First-principles data

* Bi incorporated on the N sublattice at the Al0.25Ga0.75N-on-GaN(0001) interface, 2.85×10¹⁴ atoms/cm²: HSE06 hybrid DFT dopant energy on the N sublattice deep inside GaN, relative to the primary interface site 0.02 eV, energy difference ΔE when replacing N in the fourth GaN atomic layer, measured from the main interface site 0.00 eV, energy at the N site in the second atomic layer of GaN relative to the main interface site 0.02 eV, dopant energy on the N sublattice deep inside Al0.25Ga0.75N, relative to the primary interface site 0.42 eV
* amorphous 66.7In2O3–33.3WO3 (mol%): r2SCAN meta-GGA (remark: a learned potential made the glass) total dielectric constant (electronic + ionic) 14.927
* Sn3W2SSe9 (#156): r2SCAN+rVV10 V/N 23.8 Å^3/atom
* Sr2AmTaO6 (P21/c): r2SCAN meta-GGA magnetization M 0.60 μ_B/atom
* Al7GaZn4 (#164): r2SCAN meta-GGA B_0 88 GPa
* AlIn2P2Sb (#156): PBEsol+D3(BJ) V/N 25.5 Å^3/atom
* YAl0.5Lu0.5O3/KTaO3 on PbTiO3(001): a dielectric-dependent hybrid + SOC calculated band gap of YAl0.5Lu0.5O3 7.040 eV, calculated band gap of KTaO3 3.826 eV
* TiCa7N6 (#72): r2SCAN meta-GGA VB1–VB2 splitting 0.06 eV
* orthorhombic BiVO4(010) on top of ZnP2(001): r2SCAN+rVV10 with HSE06 band edges valence band offset of BiVO4 with respect to ZnP2 -2.20 eV
* 2H-WSe2, N_Se defect: HSE06 hybrid DFT (remark: at or just beyond a band edge in HSE06) E(+/0) - E_VBM -0.05 eV, E_CBM - E(+/0) 1.50 eV
* GaBa3S4Br (#62): r2SCAN+rVV10 effective hole mass along the crystallographic c axis 1.3 mₑ, effective hole mass parallel to b 1.7 mₑ, hole eff. mass (a direction) 3.2 mₑ
* MnF4 (#136): r2SCAN+U+rVV10 largest sphere-integrated spin magnetic moment 2.34 μB, relative energy of the lowest-lying non-altermagnetic spin structure (lowest altermagnet taken as zero) -3.8 meV per magnetic atom